crystal, symmetry, case, functional, remark, defect formation energy E^f for a mid-gap Fermi level [eV]
La3AgSiSe7, P63, "interstitial H, in the growth that favours it most", r2SCAN with HSE06 band edges, -, 1.80
CaF2, Fm-3m, "interstitial Cu, in the growth that favours it most", r2SCAN with HSE06 band edges, -, 2.85
L-SbOF, -, "O vacancy, optimal growth conditions for forming the defect", r2SCAN+rVV10 with HSE06 band edges, further charges may be stable, 1.57
AlSnSbO6, P-31c, "Si on Sb's site, in the growth that favours it most", r2SCAN with HSE06 band edges, further charges may be stable, 2.08
orthorhombic Al2O3, Pbcn, "Si at the Al position, optimal growth conditions for forming the defect", r2SCAN with HSE06 band edges, -, 1.22
Sr3B6O11F2, P21, "interstitial O, in the growth that favours it most", r2SCAN with HSE06 band edges, -, 0.78
hexagonal SrCaP2, P-62m, "C at the P position, Wyckoff position 4h (1/3, 2/3, 0.31), at the chemical potential limit that most favours the defect", r2SCAN+rVV10 with HSE06 band edges, -, 3.15
Cd3ZnSe4, P-43m, "F on Se's site, in the growth that favours it most", r2SCAN+rVV10 with HSE06 band edges, -, 0.85
hexagonal La2O3, -, "H interstitial defect, optimal growth conditions for forming the defect", r2SCAN with HSE06 band edges, further charges may be stable, 0.92
orthorhombic Sr2ScGaO5, -, "Zr at the Sc position, optimal growth conditions for forming the defect", r2SCAN with HSE06 band edges, further charges may be stable, -0.63
orthorhombic GeS, -, "Cl at the S position, optimal growth conditions for forming the defect", r2SCAN+rVV10 with HSE06 band edges, -, 0.92
orthorhombic NaTa3O8, Ibam, "Na vacancy, optimal growth conditions for forming the defect", r2SCAN with HSE06 band edges, -, 0.50
monoclinic CdZnTe2, Cm, "Li at the Zn position, Wyckoff position 2a at (0.49, 0, 0.49), chemical potentials most favourable to the defect", r2SCAN+rVV10 with HSE06 band edges, -, -0.06
C40 CrSi2, P6222, "Ga at the Si position, optimal growth conditions for forming the defect", r2SCAN with HSE06 band edges, further charges may be stable, 0.12
trigonal LaPdSbO6, P312, "La vacancy, in equilibrium with the host's decomposition products", r2SCAN with HSE06 band edges, -, 5.12
triclinic Rb3GePSe7, P-1, "As at the Se position, 2i site, fractional coordinates 0.04, 0.93, 0.69, growth regime where this defect forms most readily", r2SCAN+rVV10 with HSE06 band edges, -, 1.02